First-principles data

Compound, Space group, System, Theory, Remark, Result, experimental value
tetragonal Zr3Te2, I4/mmm, -, r2SCAN+D4, -, elongation of the equilibrium crystal shape 1; flatness of the Wulff construction 5.97; largest {hkl} Wulff area fraction 74 %; area-averaged γ of the equilibrium crystal shape (ECS) 0.38 J/m²; formation energy of a 5 nm nanoparticle -0.722 eV atom⁻¹; sphericity of the equilibrium crystal shape 0.58, -
Ra2MgTeO6, Fm-3m, -, r²SCAN, -, E_hull 0.0 meV/atom; cohesive energy Ec 4.81 eV atom⁻¹; theoretical density 8.20 g/cm³; energy of formation including the spin-orbit interaction -2.401 eV atom⁻¹, -
monoclinic CaTe2O5, P21/c, "O monovacancy (V_O), site 4e at 0.48 0.61 0.09", r2SCAN with HSE06 band edges, further charges may be stable, "zero-phonon energy for hole capture at a centre of charge +1 2.55 eV; reorganisation energy λ for hole capture by a centre of charge +1 2.14 eV; avg. phonon energy (h⁺ capture at q = +1) 32 meV; Huang–Rhys factor S (lower bound, hole capture, q = +1) 67.2; classical activation energy for non-radiative capture of a hole by the defect with charge +1 0.02 eV", -
Ba4Ga4SnSe12, P-421c, "(001) surface, ending in 2 Se over 2 Se", r2SCAN+rVV10, -, ESS − EV (filled surface states) 0.36 eV; mean tensile surface stress (τ11 + τ22)/2 0.5 N/m, -
orthorhombic scandium sesquitelluride(010) slab, Immm, "outermost layer Sc2Te3, subsurface Sc2Te3", r2SCAN+rVV10, -, computed Eg(surface) 0.24 eV, -
film of Ta(100) [Im-3m] on HfO2(11-1) [P21/c], -, -, r2SCAN+rVV10, -, shortest nearest-neighbor distance across the interface 2.14 angstrom; interface dipole Δ 0.293 eV, -
rhombohedral W2Ta2O11, R-3m, "O monovacancy (V_O), site 18h at 0.16 0.84 0.08, in the growth that favours it most", r2SCAN+rVV10 with HSE06 band edges, further charges may be stable, formation energy at the VBM for charge state +2 -3.44 eV; formation energy at the VBM for charge state +1 -0.19 eV; formation energy at the VBM for charge state 0 3.01 eV, -
monoclinic Pd2Fe2Hf3As4, Pm, -, r²SCAN, -, absolute local spin moment on Fe including SOC 2.44 Bohr magnetons; spin contribution to the total magnetic moment with SOC 4.13 μB per formula unit, -
tetragonal barium tungsten oxide, -, Sm on the Ba site (Sm_Ba), r2SCAN with HSE06 band edges, further charges may be stable, emission linewidth at 300 K for hole capture by the 0 charge state 0.74 eV, -
hexagonal IrZr6P2, P-62m, -, r²SCAN, -, free-carrier plasma frequency 3.13 eV; root-mean-square Fermi velocity 2.76 ×10⁵ m/s; electrical resistivity times electron MFP 14.8 ×10⁻¹⁶ Ω m²; minimum plasma frequency 2.50 eV; largest principal value of ωp 4.12 eV; resistivity–mean free path product along the best axis 9.31 ×10⁻¹⁶ Ω m², -
YNi4Pt, Cmmm, -, r²SCAN, -, ΔEf -0.5 eV atom⁻¹, -
tetragonal Ca5Ge3H, I4/mcm, -, r²SCAN, without LO-TO splitting, highest optical phonon frequency at Γ 894 cm⁻¹, -
Sc2ZnIn, P4/mmm, -, r²SCAN, -, Im ε_inter at ħω = 3 eV 12; Im ε_inter at ħω = 5 eV 8.9, -
chalcopyrite zinc germanium diarsenide, I-42d, -, r²SCAN, -, shear modulus 44.0 GPa; Young's modulus of elasticity 109 GPa; Poisson coefficient 0.24; theoretical density 5.30 g/cm³; bulk modulus under hydrostatic loading 69.8 GPa; universal anisotropic index 0.50, density = 5.32 g/cm³ (chalcopyrite)
trigonal MgCaSrBaSi2O8, P3m1, -, r2SCAN + SOC, -, SOC-induced valence-band spin splitting 4 meV; spin splitting of the conduction band 0.00 meV, -
triclinic V2TaO6, P1, -, r2SCAN+U and HSE06, signs depend on the cell's orientation, piezoelectric stress coefficient e21 0.20 C/m2; piezoelectric stress coefficient e22 -0.50 C/m2; piezoelectric stress coefficient e23 -0.81 C/m2; piezoelectric stress coefficient e24 -0.14 C/m2; piezoelectric stress coefficient e25 0.02 C/m2; piezoelectric stress coefficient e26 -0.32 C/m2, -
trigonal PaBe2Rb3O6, P-3m1, -, r²SCAN, -, m*_DOS (electrons) 1.7 mₑ; electron effective density of states (Nc) at 300 K 5.5e+19 cm⁻³; CB1–CB2 separation 0.17 eV; hole effective mass mp* 3.4 mₑ; effective hole mass for density of states calculations 5.1 mₑ; valence band effective density of states Nv at 300 K 2.9e+20 cm⁻³, -
monoclinic C4H3CuI2N2, P21/c, -, r2SCAN+rVV10, -, conduction-band mass along the layers 2.8 mₑ; m*_DOS (electrons) 6.4 mₑ; electron effective density of states (Nc) at 300 K 4.1e+20 cm⁻³; CB1–CB2 separation 0.00 eV; hole effective mass mp* 4.8 mₑ; hole eff. mass (in-plane) 4.6 mₑ, -
Ba3Ta5O15, P4/mbm, -, r²SCAN, -, incompressibility 188 GPa, -
rhombohedral CrRbF6, R-3, -, r2SCAN+U shifted to the HSE06 gap, -, refractive index extrapolated to infinite wavelength 1.67; high-frequency dielectric constant 2.79; RI at 589 nm 1.72; double refraction at long wavelengths 0.008; optical birefringence at 589 nm 0.010; V-number 18, -
Ca2Si3, Cmcm, -, r²SCAN, -, volume per atom 22 Å³ per atom, -
Ag2CuIn, I4/mmm, -, PBEsol, -, lowest zone-center optical phonon frequency (negative if imaginary) 85.78 cm⁻¹, -
trigonal RbTa3O12Se2, P-3m1, -, r²SCAN, -, computed direct band gap 3.17 eV; computed SOC-corrected band gap 3.08 eV, -
NaPtF5, C2/c, -, r²SCAN, -, Bader partial charge averaged over Na sites 0.92 e; Bader partial charge averaged over Pt sites 2.07 e; Bader partial charge averaged over F sites -0.60 e, -
triclinic Ag2K2Rb2AsP, P1, P1 order with 67% unlike pairs, PBEsol, -, ΔEf -0.3 eV atom⁻¹, -
PoO(TeO3), P212121, -, r2SCAN+rVV10, -, volume per atom 15 Å³ per atom, -
Rb2Pt3Se4, Fmmm, -, r2SCAN+rVV10, -, ΔEf -0.8 eV atom⁻¹, -
tetragonal GaIr2W, P4/mmm, -, PBEsol, -, elastic stiffness c13 212.9 GPa; elastic stiffness c33 368.2 GPa; elastic stiffness c44 127.9 GPa; Poisson's ratio νH in the Hill approximation 0.301; longitudinal wave velocity of the polycrystalline aggregate 5.016 km s⁻¹; polycrystalline shear wave velocity 2.674 km s⁻¹, -
orthorhombic KF3, P212121, -, r²SCAN, -, E_hull 8 meV/atom; cohesive energy Ec 2.43 eV atom⁻¹; theoretical density 2.52 g/cm³, -
film of TiSi(210) [Pnma] on Sb2TeSe2(0001) [R3m], -, -, r2SCAN+rVV10, this method failed a lab check: work of separation, work of separation per unit area 0.63 J/m², -
3R-WS2, R3m, "+2.4% uniaxial strain along [1-100], other dimensions held", r2SCAN+D3(BJ), -, "computed direct gap Eg,dir 1.792 eV", "unstrained WS2 (3R, R3m): smallest direct gap = 2.06 eV (77 K, A exciton transition energy, exciton binding not added)"
film of VRh3(110) [Pm-3m] on MoO2(10-1) [P21/c], -, -, r2SCAN+rVV10, -, work of separation per unit area 2.67 J/m²; shortest nearest-neighbor distance across the interface 1.77 angstrom; junction contact potential -0.573 eV, -